First-principles data

## MoPd$_2$ (Immm)
GGA-PBEsol results
cell volume V (Z = 2): 87.11 Å³

## Ta$_2$NiMo$_6$ (C2/m)
r²SCAN results
volume of the unit cell: 282.1 Å³
number of formula units Z: 2

## Hf2TiTaSi4 (Pmm2)
r²SCAN results
unit cell volume (8 atoms): 130.2 Å³

## AgGa$_2$ (I4/mmm)
GGA-PBEsol results
unit cell volume (6 atoms): 102.4 Å³

## erniggliite (Tl$_2$SnAs$_2$S$_6$)
r2SCAN+rVV10 results
unit cell volume: 276.8 Å³
number of formula units Z: 1

## Ca$_2$SiCO$_6$ (R32)
PBE+D3 results
cell volume (hexagonal axes, Z = 3): 398.6 Å³

## YGa$_4$N$_5$ (R$\bar{3}$m)
GGA-PBE results
volume of the conventional unit cell (hexagonal axes): 326.9 Å³
number of atoms in the cell: 30

## ordered Zr$_{0.5}$Ti$_{0.5}$V$_5$ (C2/m)
r2SCAN+SOC results
cell volume V: 344.4 Å³
number of atoms in the cell: 24

## GaIn$_3$BAs$_5$ (Cm)
HSE06 results
volume of the unit cell (20 atoms): 476.4 Å³

## Sr$_8$InSn$_7$O$_{24}$ (P$\bar{1}$)
r2SCANh results
cell volume (Z = 1): 530.8 Å³

## Sr$_3$Al$_2$N$_4$ (Pnna)
r²SCAN results
cell volume: 564.1 Å³
number of atoms in the cell: 36

## (H$_3$O)Cl$_3$ (R3m)
r2SCAN+D4 results
cell volume V (hexagonal axes, 21 atoms): 464.9 Å³

## YSc$_5$N$_6$ (Pmmm)
PET-MAD-S 1.6 (machine-learned potential) results
unit cell volume: 142.2 Å³
number of atoms in the cell: 12

## PdGeF$_6$ (R$\bar{3}$m)
GGA-PBEsol results
remark: doubtful
cell volume (hexagonal axes): 375.5 Å³
number of formula units Z: 3

## Li2MnF6 (P42/mnm)
GGA-PBEsol results
unit-cell volume: 183.4 Å³
number of formula units Z: 2

## NbBe2 (P63/mmc)
r²SCAN results
unit cell volume (Z = 4): 138.8 Å³
volume per atom: 11.57 Å³